Computed values

formula  space group  system  functional  remark  result
InO(OH)  Pmn21  electrons  r²SCAN + spin-orbit coupling  -  Seebeck coefficient α for a doping density of 1e+18/cm³ at 300 K -323 uV/K; Seebeck coefficient α for a doping density of 1e+19/cm³ at 300 K -143 uV/K; Seebeck coefficient α for a doping density of 1e+20/cm³ at 300 K -38 uV/K
Sr2ZrO4  Pbam, no. 55  hole-type charge carriers  r²SCAN + spin-orbit coupling  -  Seebeck coefficient α for a doping density of 1e+18/cm³ at 300 K 671 uV/K; Seebeck coefficient α for a doping density of 1e+19/cm³ at 300 K 474 uV/K; Seebeck coefficient α for a doping density of 1e+20/cm³ at 300 K 283 uV/K; Seebeck coefficient α for a doping density of 1e+21/cm³ at 300 K 117 uV/K
Ge5TeSe4  C2/m, no. 12  hole-type charge carriers  HSE06 + spin-orbit coupling  -  Seebeck coefficient α for a doping density of 1e+18/cm³ at 300 K 246 uV/K; Seebeck coefficient α for a doping density of 1e+19/cm³ at 300 K 100 uV/K; Seebeck coefficient α for a doping density of 1e+20/cm³ at 300 K 46 uV/K
Cs2PdC2  P-3m1, no. 164  hole-type charge carriers  r²SCAN + spin-orbit coupling  -  Seebeck coefficient α for a doping density of 1e+18/cm³ at 300 K 696 uV/K; Seebeck coefficient α for a doping density of 1e+19/cm³ at 300 K 498 uV/K; Seebeck coefficient α for a doping density of 1e+20/cm³ at 300 K 300 uV/K; Seebeck coefficient α for a doping density of 1e+21/cm³ at 300 K 102 uV/K
Ba3TiO5  I4/mcm, no. 140  hole-type charge carriers  HSE06 + spin-orbit coupling  -  Seebeck coefficient α for a doping density of 1e+18/cm³ at 300 K 725 uV/K; Seebeck coefficient α for a doping density of 1e+19/cm³ at 300 K 527 uV/K; Seebeck coefficient α for a doping density of 1e+20/cm³ at 300 K 332 uV/K; Seebeck coefficient α for a doping density of 1e+21/cm³ at 300 K 150 uV/K
ε-tantalum mononitride  P-62m, no. 189  hole-type charge carriers  HSE06 + spin-orbit coupling  -  Seebeck coefficient α for a doping density of 1e+18/cm³ at 300 K -1 uV/K; Seebeck coefficient α for a doping density of 1e+19/cm³ at 300 K -1 uV/K; Seebeck coefficient α for a doping density of 1e+20/cm³ at 300 K 0 uV/K; Seebeck coefficient α for a doping density of 1e+21/cm³ at 300 K 0 uV/K
TlPt2S3  P-3m1  electrons  HSE06 + spin-orbit coupling  -  Seebeck coefficient α for a doping density of 1e+18/cm³ at 300 K -592 uV/K; Seebeck coefficient α for a doping density of 1e+19/cm³ at 300 K -395 uV/K; Seebeck coefficient α for a doping density of 1e+20/cm³ at 300 K -205 uV/K; Seebeck coefficient α for a doping density of 1e+21/cm³ at 300 K -62 uV/K
Ag2MgSiTe4  I-42m  electrons  HSE06 + spin-orbit coupling  -  Seebeck coefficient α for a doping density of 1e+18/cm³ at 300 K -274 uV/K; Seebeck coefficient α for a doping density of 1e+19/cm³ at 300 K -132 uV/K; Seebeck coefficient α for a doping density of 1e+20/cm³ at 300 K -83 uV/K; Seebeck coefficient α for a doping density of 1e+21/cm³ at 300 K -34 uV/K
tantalum(V) oxide  Cm, no. 8  electron transport  HSE06 + spin-orbit coupling  -  Seebeck coefficient α for a doping density of 1e+18/cm³ at 300 K -644 uV/K; Seebeck coefficient α for a doping density of 1e+19/cm³ at 300 K -447 uV/K; Seebeck coefficient α for a doping density of 1e+20/cm³ at 300 K -258 uV/K; Seebeck coefficient α for a doping density of 1e+21/cm³ at 300 K -103 uV/K
BiV3O9  C2221  electrons  HSE06 + spin-orbit coupling  The electrons are so heavy that they may hop rather than move in bands, which the calculation assumes  Seebeck coefficient α for a doping density of 1e+18/cm³ at 300 K -736 uV/K; Seebeck coefficient α for a doping density of 1e+19/cm³ at 300 K -537 uV/K; Seebeck coefficient α for a doping density of 1e+20/cm³ at 300 K -339 uV/K; Seebeck coefficient α for a doping density of 1e+21/cm³ at 300 K -137 uV/K
cobalt triphosphide skutterudite  -  hole-type charge carriers  HSE06 + spin-orbit coupling  -  Seebeck coefficient α for a doping density of 1e+18/cm³ at 300 K 251 uV/K; Seebeck coefficient α for a doping density of 1e+19/cm³ at 300 K 101 uV/K; Seebeck coefficient α for a doping density of 1e+20/cm³ at 300 K 27 uV/K
Ge5Te4Se  I4/mmm  holes  HSE06 + spin-orbit coupling  -  Seebeck coefficient α for a doping density of 1e+18/cm³ at 300 K 262 uV/K; Seebeck coefficient α for a doping density of 1e+19/cm³ at 300 K 132 uV/K; Seebeck coefficient α for a doping density of 1e+20/cm³ at 300 K 101 uV/K; Seebeck coefficient α for a doping density of 1e+21/cm³ at 300 K 33 uV/K
6-MnP4  P-1  holes  r²SCAN + spin-orbit coupling  The undoped crystal's own electrons and holes change the coefficient by 10 μV/K or more up to 10¹⁸ per cm³ at 600 K and up to 10¹⁹ at 900 K, and the second set's often at heavier doping and lower temperature too. Those values hang on the gap, and on giving electrons and holes the same relaxation time. r2SCAN usually makes a gap too narrow  Seebeck coefficient α for a doping density of 1e+18/cm³ at 300 K 539 uV/K; Seebeck coefficient α for a doping density of 1e+19/cm³ at 300 K 343 uV/K; Seebeck coefficient α for a doping density of 1e+20/cm³ at 300 K 167 uV/K; Seebeck coefficient α for a doping density of 1e+21/cm³ at 300 K 91 uV/K
Lu3ScO6  R-3, no. 148  electron transport  HSE06 + spin-orbit coupling  -  Seebeck coefficient α for a doping density of 1e+18/cm³ at 300 K -389 uV/K; Seebeck coefficient α for a doping density of 1e+19/cm³ at 300 K -200 uV/K; Seebeck coefficient α for a doping density of 1e+20/cm³ at 300 K -63 uV/K
AgGaTeSe  Cc, no. 9  hole-type charge carriers  HSE06 + spin-orbit coupling  -  Seebeck coefficient α for a doping density of 1e+18/cm³ at 300 K 376 uV/K; Seebeck coefficient α for a doping density of 1e+19/cm³ at 300 K 198 uV/K; Seebeck coefficient α for a doping density of 1e+20/cm³ at 300 K 95 uV/K; Seebeck coefficient α for a doping density of 1e+21/cm³ at 300 K 45 uV/K
Ca2PtO4  Pbam, no. 55  hole-type charge carriers  r²SCAN + spin-orbit coupling  The undoped crystal's own electrons and holes change the coefficient by 10 μV/K or more up to 10¹⁸ per cm³ at 900 K, and the second set's often at heavier doping and lower temperature too. Those values hang on the gap, and on giving electrons and holes the same relaxation time. r2SCAN usually makes a gap too narrow. HSE06 gives these bands a gap of 2.85 eV  Seebeck coefficient α for a doping density of 1e+18/cm³ at 300 K 656 uV/K; Seebeck coefficient α for a doping density of 1e+19/cm³ at 300 K 458 uV/K; Seebeck coefficient α for a doping density of 1e+20/cm³ at 300 K 264 uV/K; Seebeck coefficient α for a doping density of 1e+21/cm³ at 300 K 102 uV/K